DFT results

Boltzmann equation in r2SCAN+U run on NiO2 in Fd-3m, temperature: 300 finished: r2SCAN+U direction-averaged lattice thermal conductivity κ_L at 300 K = 96.1 W/mK, smallest principal value of the lattice thermal conductivity tensor at 300 K from the Boltzmann transport equation with r²SCAN+U = 96.11 W/mK, ratio of maximum to minimum directional lattice thermal conductivity at 300 K from the Boltzmann transport equation with r2SCAN+U = 1.00, mean phonon Γ/ω at 300 K (r2SCAN+U BTE) = 0.16 %, wave-like tunneling fraction of the lattice thermal conductivity at 300 K from the Boltzmann transport equation with r2SCAN+U = 0.61 %